First-principles data

crystal, space group, functional, result
cubic barium titanate, Pm-3m, SevenNet-l3i5+D3(BJ) (machine-learned potential), conventional cell volume (Z = 1) 64.39 Å³; volume per atom 12.88 Å³
Al5N8ScY2, P1, LDA, unit cell volume 162.7 Å³; number of formula units Z 1